Computed values

At the SevenNet-l3i5 (machine-learned potential) level, Ta3NbN4O4 (Cm) shows a cell volume of 332.1 Å³ and a number of formula units Z of 2.